First-principles data

Cs4Th2(P2S6)3 (#2)
functional: r2SCAN+rVV10
E_hull: 0.0 meV atom⁻¹
cohesive energy Ec: 4.19 eV/atom
theoretical density: 3.60 g cm⁻³
formation enthalpy with spin-orbit coupling: -1.109 eV/atom

TlH2Cl3 (C2/c)
functional: r2SCAN
E_hull: 5 meV atom⁻¹
cohesive energy Ec: 2.56 eV/atom
theoretical density: 3.79 g cm⁻³
formation enthalpy with spin-orbit coupling: -0.756 eV/atom